Calculated properties

When a zinc antisite on the arsenic site in monoclinic Zn3(AsO4)2 (space group P2_1/c) (at the defect's most favorable μ limit) is calculated with r2SCAN with HSE06 band edges, the E_form (EF at midgap) is 5.64 eV.
When nitrogen substituting for selenium in monoclinic SiSeS (space group P2_1/c) (at the defect's most favorable μ limit) is calculated with r2SCAN+rVV10 with HSE06 band edges (remark: further charges may be stable), the E_form (EF at midgap) is 1.64 eV.
When P on N's site in Zr3N4 (space group Pnma) (site 4c at 0.36 0.25 0.48, in equilibrium with the phases into which the crystal would decompose) is calculated with r2SCAN with HSE06 band edges, the E_form (EF at midgap) is 2.23 eV.
When oxygen substituting for phosphorus in tetragonal CdZnSi2P4 (space group I-4) (at the defect's most favorable μ limit) is calculated with r2SCAN with HSE06 band edges, the E_form (EF at midgap) is 2.04 eV.